With PET-OMat-S (machine-learned potential), we obtain for tetragonal Mn2InGa [P4/mmm] (remark: without LO-TO splitting) a highest phonon wavenumber at q = 0 (without LO–TO splitting) of 227 cm⁻¹.
With rVV10, we obtain for 2H-NbSe2 ((0001) biaxial strain, ε = +1.5%) a frequency of the lowest Γ-point optical mode (negative values denote imaginary frequencies) of 15.93 cm⁻¹.
Calculations on Ca2Pb [Pnma] (at 600 K) with r2SCAN yield a κ_L of 0.67 W/m·K, a monoisotopic lattice thermal conductivity of 0.67 W/m·K, a phonon thermal conductivity κ_ph in grains of size 100 nm of 0.57 W/m·K, a thermal diffusivity α (lattice only) of 0.53 mm²/s, a C_V/V of 1.26 MJ/(m³ K) and a heat-capacity-weighted phonon–phonon linewidth in per cent of frequency of 5.9.
With HSE06, we obtain for rhombohedral Hf3N2 [R-3c] a calculated band-gap energy of 0.00 eV.
With r²SCAN shifted to the HSE06 gap, we obtain for spinel MgGa2O4 [Fd-3m] a direct optical absorption onset E_onset at 10 μm⁻¹ of 6.01 eV, an α_direct at λ = 589 nm of 0.00 per μm and an ideal solar conversion efficiency of a 0.5 micron thick PV cell without phonon-assisted absorption of 0.0 %.
Calculations on orthorhombic Cs2GaSb2 [Pnma] with r²SCAN+rVV10 yield a single-crystal elastic constant C44 of 7.2 GPa, a single-crystal elastic constant C55 of 8.4 GPa and a single-crystal elastic constant C66 of 7.2 GPa.
Calculations on trigonal Sc4CSb2N [P-3m1] with r2SCAN yield a formation energy of -1.14 eV per atom.
With r²SCAN + spin-orbit coupling, we obtain for rhombohedral Cs2Pb(OH)6 [R-3] a valence-band spin-splitting energy of 0.00 meV, a valence-band spin-splitting coefficient α of 0.00 eV Å, a conduction-band spin splitting of 0.00 meV and a SOC-induced spin-splitting parameter α (conduction band) of 0.00 eV Å.